First-principles data

Formula  Symmetry  System  observed  Functional  Remark  Result
TlNpH2Br8  P-1  -  -  r2SCAN+rVV10 shifted to the HSE06 gap  -  long-wavelength index of refraction 2.07; ε$_{inf}$ 4.26; n at 589 nm 2.34; Δn (long-wavelength limit) 0.132; birefringence (λ = 589 nm) 0.220; photon energy hν at the 1 per micron onset of direct absorption 1.77 eV
Sr6TiO8  Fm-3m  -  -  hybrid DFT (HSE06)  -  calculated minimum vertical gap between the valence and conduction bands 4.77 eV; calculated E$_{g}$ (with SOC) 4.75 eV
La3Ir2Ga4  C2/m  -  -  DFT (r2SCAN)  -  bare plasma frequency ω$_{pl}$ 3.34 eV; RMS Fermi velocity 3.99 ×10⁵ m/s; ρ·λ 19.2 ×10⁻¹⁶ Ω m²; ω$_{p}$,min 2.54 eV; largest intraband plasma frequency 4.20 eV; ρλ product along the best axis 12.5 ×10⁻¹⁶ Ω m²
Fe3Co3Ge2  Pmmm  -  -  DFT (r2SCAN)  -  per-atom electron population of the occupied Fe(3d) states 6.8; occupied Fe 3d band center relative to the Fermi level -2.86 eV; per-atom electron population of the occupied Co(3d) states 7.9; occupied Co 3d band center relative to the Fermi level -2.32 eV; per-atom electron population of the occupied Ge(4s) states 1.4; occupied Ge 4s band center relative to the Fermi level -9.99 eV
Sr2InReO6  P21/c  -  -  PBEsol+U  without LO-TO splitting  maximum zone-center phonon frequency (no LO-TO splitting) 767 cm⁻¹
Hf6CuTe2  P-62m  -  -  DFT (r2SCAN)  -  volume per atom 21 Å³ per atom
BeAl$_{2}$Sn$_{2}$N$_{4}$  P3m1  -  -  r2SCAN+rVV10  -  magnetic moment 0.0 Bohr magnetons per atom
C6H7N3OS  P-1  -  -  r2SCAN+rVV10  -  per-atom electron population of the occupied N(2p) states 3.6; mean energy of the filled nitrogen 2p states measured from the valence band edge -5.87 eV; per-atom electron population of the occupied S(3p) states 4.4; mean energy of the filled sulfur 3p states measured from the valence band edge -1.40 eV
C2H3ON5  P21/m  -  -  r2SCAN+rVV10 shifted to the HSE06 gap  -  photon energy hν at the 1 per micron onset of direct absorption 5.25 eV; calculated E$_{onset}$ − E$_{g}$ 0.03 eV; photon energy hν at the 10 per micron onset of direct absorption 5.32 eV; direct absorption coefficient at 589 nm 0.00 per μm; ideal PCE at 0.5 μm absorber thickness (direct transitions only) 0.0 %
Dion–Jacobson CsLaTa$_{2}$O$_{7}$  -  -  -  DFT (r2SCAN)  -  calculated energy band gap 2.8 eV
TiMn$_{3}$Ir$_{2}$Al$_{2}$  P-4m2  -  -  DFT (r2SCAN)  -  compression modulus 154 GPa
beta-molybdenum diboride  -  -  MoB2 (hexagonal, P6/mmm): formation enthalpy -96.2 kJ/mol (298 K)  DFT (r2SCAN)  -  formation enthalpy -0.4 eV atom⁻¹
grossite (CA2)  -  Si replacing Al ($\mathrm{Si_{Al}}$), Wyckoff position 8f (0.16, 0.09, 0.8), at the chemical potential limit most favorable to the defect  -  r2SCAN with HSE06 band edges  further charges may be stable  defect formation energy E^f for a mid-gap Fermi level -0.46 eV
C6H18Cr2N12  R-3  -  -  DFT (r2SCAN)  -  largest local magnetic moment (spin contribution) 2.699 Bohr magnetons
ZrCrAlC  P-6m2  neutral Al-site vacancy ($\mathrm{V_{Al}}$) (18-fold site), simulation box of 32 atoms  -  PBEsol+DMFT  -  largest long-lived d-shell local moment in the paramagnetic state 1.124 Bohr magnetons; max. instantaneous d moment 2.272 Bohr magnetons
calcite-type scandium borate  -  Ge replacing B ($\mathrm{Ge_{B}}$)  -  r2SCAN with HSE06 band edges  further charges may be stable  0–0 transition energy for hole capture starting from charge state -1 4.19 eV; relaxation energy E$_{rel}$ (hole capture, initial charge -1) 1.43 eV; avg. phonon energy (h⁺ capture at q = -1) 66 meV; Huang–Rhys factor S (lower bound, hole capture, q = -1) 21.6; classical barrier height E$_{b}$ for nonradiative h⁺ capture at q = -1 1.33 eV; luminescence band maximum for radiative capture of a hole by the defect with charge -1 2.76 eV